Calculated properties

Crystal & Symmetry & Functional & Remark & Magnetic moment [μB per formula unit] \\
\hline
Sc2Y & R-3m, rhombohedral & r2SCAN & - & 0.00 \\
Cu3Ga2Gd & Cmmm, orthorhombic & r2SCAN & - & 0.00 \\
FeNi4Ga3 & P4/mmm & PBEsol & another spin order may be lower & 3.30 \\
CoF2 & P-3m1, trigonal & r²SCAN+U & - & 1.5 \\
A15 IrTi3 & - & MS2 & - & 0.25 \\
AlFe14Ti & Cmmm, orthorhombic & r2SCAN & - & 33.85 \\
MnSn2 & I4/mcm & r2SCAN & - & 0.00 \\
OSc3Sn & P4/mbm, tetragonal & r²SCAN+rVV10 & - & 0.00 \\
Fe6MnNi & P-6m2, hexagonal & r2SCAN & - & 13.08 \\
Se2V & R-3m, rhombohedral & r²SCAN+rVV10 & - & 1.08 \\
AsGaPd & F-43m, cubic & r2SCAN & - & 0.00 \\
Ba4C2CuLiO10 & I-42m, tetragonal & r²SCAN+U & - & 0.00 \\
L10-ordered FePd & - & LDA+SOC & not the ground state & 0.00 \\
F8Hg3Na & Pm-3m, cubic & r2SCAN & - & 1.00 \\
K4Pu3HfTe8 & R-3m & r²SCAN+rVV10 & - & 16.0 \\
HfMn3N5Sr & P4/nmm, tetragonal & r2SCAN & - & 3.0 \\
ClCrS & Pmmn, orthorhombic & HSEsol & - & 3.0 \\
NaO2V & I4_1/amd, tetragonal & r²SCAN+U & - & 0.00 \\
K2NiF4-type O4RuSr2 & - & AM05 & - & 0.31 \\
CoNi2Ta & Amm2, orthorhombic & r2SCAN & - & 0.00 \\
Ba2CeScO6 & I4/m & r2SCAN & - & 1.0 \\
As2CaNiV & I-4m2, tetragonal & r2SCAN & - & 0.00 \\
FeNbTe2Se2 & P-6m2 & r2SCAN & another spin order may be lower & 3.46 \\
LiOTl & Pmmn, orthorhombic & r²SCAN+rVV10 & - & 0.00 \\